Simulation summary

Q: What does HSE06 with 15% exact exchange give for Cd2CoFeO6 (P2_1/c, monoclinic) (share: 15)?
A: The HSE06 bandgap (15% HF exchange) is 0.36 eV.